First-principles data

InGaPAs (No. 17); LDA; cell volume V 187.4 Å³; number of atoms in the cell 8; volume per atom 23.42 Å³
AlInPAs (No. 6); PBE; volume of the unit cell 198.7 Å³; number of formula units Z 2; volume per atom 24.84 Å³
Ca8Ag2In (Cm); r2SCAN; cell volume V 723.8 Å³; number of formula units Z 2
alpha-K$_3$NiO$_2$; r2SCAN; unit cell volume 498.5 Å³; number of formula units Z 4; volume per atom 20.77 Å³